With DFT-r2SCAN, we obtain for Ca8NiAu2 (C2/m, No. 12) an interband ε2 (0.5 eV) of 69, an interband ε2 (0.75 eV) of 43, an interband ε2 (1 eV) of 28, an interband ε2 (1.25 eV) of 21, an interband ε2 (1.5 eV) of 15 and an interband ε2 (2 eV) of 8.6.
Calculations on HfZr2Zn2 (P4/mbm, No. 127) with DFT-r2SCAN yield an interband ε2 (3 eV) of 10 and an interband ε2 (5 eV) of 8.8.